With DFT-r2SCAN, we obtain for PtCu4Zn3 (Pmma) a density of states at the Fermi level with spin-orbit coupling of 0.29 per eV per atom and a cohesive energy Ec including the spin-orbit interaction of 3.32 eV per atom.
Calculations on the Li (110)/Ta5Ge3 (211) interface with r²SCAN+rVV10 yield a work of interfacial separation of 1.99 J/m², a d_min (film–substrate) of 2.49 Å and a junction contact potential of -1.14 eV.
Calculations on Pd7Bi2SbAs2 (I4/mmm) with DFT-r2SCAN yield a number of 4d electrons per palladium atom in filled states of 9.3, an occupied Pd 4d band centre relative to EF of -3.44 eV, a number of 6s electrons per bismuth atom in filled states of 1.8, an occupied Bi 6s band centre relative to EF of -10.95 eV, a number of 6p electrons per bismuth atom in filled states of 3.0 and an occupied Bi 6p band centre relative to EF of -3.04 eV.
Calculations on SrPtSb (P63/mmc) with r²SCAN+rVV10 yield a CIE L* of 73, an a* of 11, a yellowness (b*) of 10 and a chroma C* of 15.
With DFT-r2SCAN, we obtain for Pd6In3Hf2Ga (Cmmm) an E_f of -0.7 eV per atom.
Calculations on Hf4GaC2Te (P-6m2) with DFT-r2SCAN yield a D(EF) of 0.19 per eV per atom.
Calculations on a native Te interstitial in defect chalcopyrite zinc gallium telluride with r²SCAN+rVV10 with HSE06 band edges (remark: further charges may be stable) yield a number of unpaired electrons (q = +2) of 0.00, a number of unpaired electrons (q = 0) of 0.00 and a number of unpaired electrons (q = -1) of 1.
With r²SCAN+SOC, we obtain for La4YN5 (I4) (remark: The undoped crystal's own electrons and holes change the coefficient by 10 μV/K or more up to 10¹⁹ per cm³ at 600 K and up to 10²⁰ at 900 K, and the second set's often at heavier doping and lower temperature too. Those values, of which some even have their sign reversed, hang on the gap, and on giving electrons and holes the same relaxation time. r2SCAN usually makes a gap too narrow. HSE06 gives these bands a gap of 0.92 eV) an intrinsic S at room temperature (DOS scattering model) of -763 μV K⁻¹, an intrinsic S at T = 600 K (DOS scattering model) of -406 μV K⁻¹ and an intrinsic S at T = 900 K (DOS scattering model) of -280 μV K⁻¹.